DFT results

FeAuPdMn in I-4m2, tetragonal | DFT-PBEsol | unit-cell volume: 112.5 Å³ | number of atoms in the cell: 8 | volume per atom: 14.06 Å³
Ga2AlSb3 in P3m1, trigonal | PET-OMAD-S (machine-learned potential) | unit-cell volume (Z = 1): 172.3 Å³
SbB3P2As2 in P3m1, trigonal | rMS-RPBEl | unit-cell volume (Z = 1): 126.5 Å³ | volume per atom: 15.81 Å³
NiReS4 in P2/m, monoclinic | PET-OMat-S (machine-learned potential) (remark: doubtful: it relaxed to a cell whose proportions differ from the given one's by over 8%) | unit-cell volume: 94.84 Å³ | number of atoms in the cell: 6